First-principles data

CuF₆Ru [P1̄, No. 2] by r2SCAN => elastic constant (C44) 30.2 GPa, elastic constant (C55) 46.3 GPa, elastic constant (C66) 28.8 GPa, elastic constant (C14) -17.4 GPa, elastic constant (C15) 0.4 GPa, elastic constant (C16) -4.1 GPa
F₅Sb [I4/m, No. 87] by r2SCAN+rVV10 => elastic constant (C16) 1.7 GPa
Ba₄F₁₀Sr [I4/m, No. 87] by r2SCAN => elastic constant (C11) 99.0 GPa, elastic constant (C12) 44.8 GPa, elastic constant (C13) 45.5 GPa, elastic constant (C33) 99.3 GPa, elastic constant (C44) 26.8 GPa, elastic constant (C66) 26.8 GPa
LaTe₈Y₆ [Fm3̄m, No. 225] by r2SCAN+rVV10 => elastic constant (C11) 146 GPa, elastic constant (C12) 14.6 GPa, elastic constant (C44) 20.2 GPa
Ba₂PSbSn [P2₁/m, No. 11] by r2SCAN+rVV10 (remark: elastically unstable) => elastic constant (C44) 3.6 GPa, elastic constant (C55) 9.3 GPa, elastic constant (C66) 6.7 GPa, elastic constant (C15) -5.8 GPa, elastic constant (C25) 2.3 GPa, elastic constant (C35) 6.1 GPa
InSbF4 [P21/c] by r2SCAN+rVV10 => elastic constant (C11) 33.4 GPa, elastic constant (C12) 18.4 GPa, elastic constant (C13) 18.0 GPa, elastic constant (C22) 42.2 GPa, elastic constant (C23) 7.9 GPa, elastic constant (C33) 18.5 GPa
C₆H₇BrO₄ [P2₁, No. 4] by r2SCAN+rVV10 => elastic constant (C44) 7.8 GPa, elastic constant (C55) 3.8 GPa, elastic constant (C66) 2.9 GPa, elastic constant (C15) 0.6 GPa, elastic constant (C25) 1.4 GPa, elastic constant (C35) -0.7 GPa
Au₂BaY [P4/mmm, No. 123] by r2SCAN => elastic constant (C11) 83.7 GPa, elastic constant (C12) 41.4 GPa, elastic constant (C13) 41.4 GPa, elastic constant (C33) 94.7 GPa, elastic constant (C44) 16.2 GPa, elastic constant (C66) 27.9 GPa
CdO₆Sr₂Te [P2₁/c, No. 14] by r2SCAN => elastic constant (C11) 196 GPa, elastic constant (C12) 98.6 GPa, elastic constant (C13) 99.9 GPa, elastic constant (C22) 182 GPa, elastic constant (C23) 92.4 GPa, elastic constant (C33) 200 GPa
Ba₂F₁₀Ni₃ [C2/m, No. 12] by r2SCAN+U => elastic constant (C11) 151 GPa, elastic constant (C12) 61.4 GPa, elastic constant (C13) 55.2 GPa, elastic constant (C22) 127 GPa, elastic constant (C23) 61.1 GPa, elastic constant (C33) 107 GPa
AgTe2F9 [P-1] by r2SCAN => elastic constant (C24) 3.5 GPa, elastic constant (C25) 0.2 GPa, elastic constant (C26) -0.1 GPa, elastic constant (C34) 6.4 GPa, elastic constant (C35) 2.1 GPa, elastic constant (C36) 2.2 GPa
C₅Ca₄CoNi₂ [C2/m, No. 12] by r2SCAN => elastic constant (C46) -2.9 GPa
HfNb₄Ta [C2/m, No. 12] by r2SCAN => elastic constant (C46) -4.2 GPa
CaNi₉Sc₂ [R3̄m, No. 166] by r2SCAN => elastic constant (C11) 242 GPa, elastic constant (C12) 111 GPa, elastic constant (C13) 94.5 GPa, elastic constant (C33) 277 GPa, elastic constant (C44) 63.1 GPa, elastic constant (C14) 14.4 GPa
B₄Cr₃Mo₃ [Amm2, No. 38] by r2SCAN => elastic constant (C11) 376 GPa, elastic constant (C12) 161 GPa, elastic constant (C13) 168 GPa, elastic constant (C22) 535 GPa, elastic constant (C23) 128 GPa, elastic constant (C33) 460 GPa
AsBrCl₂Sr₃ [P4/mmm, No. 123] by r2SCAN+rVV10 => elastic constant (C11) 87.4 GPa, elastic constant (C12) 8.2 GPa, elastic constant (C13) 9.4 GPa, elastic constant (C33) 91.6 GPa, elastic constant (C44) 15.8 GPa, elastic constant (C66) 14.9 GPa